Within HSE06 on a learned potential's paths, oxygen vacancy migration in orthorhombic Ba4Mn3O10 (#64) (ion charge: -2, path: the easiest) is found to have a migration energy of 0.49 eV. Within HSE06, Zr migration by the interstitial mechanism in GaN (wurtzite, charge +4) (remark: In r2SCAN a form with the displaced host atom further from the guest, or the host further rearranged, lies up to 0.2 eV below the lowest compact form; this method missed its lab check) is found to have an activation energy for migration in the (0 0 1) plane of 1.50 eV.